Simulation summary

Task: estimate the HSE06 with spin-orbit coupling where it matters, at 300 K result for rhombohedral Cd2Ga2O5 [R3m].
Answer: m*_DOS,e (HSE06) 0.22 m_0

Q: What does r2SCAN give for triclinic BiZn2VO6 [P-1] (absolute temperature 300 K)?
A: The phonon thermal conductivity along the a axis is 1.7 W/m-K, the κ_L along b is 2.1 W/m-K and the lattice thermal conductivity along the c axis is 1.4 W/m-K.

Q: What does r2SCAN give for tetragonal ZrMn4As2 [P42/mnm]?
A: The heat of formation is -0.45 eV/atom.

Q: What does rVV10 give for tetragonal bismuth chloride oxide?
A: The a-axis lattice constant is 3.958 Å and the c lattice constant is 7.402 Å.
As measured, BiOCl (P4/nmm) has a = 3.89, c = 7.37 Å (bismoclite).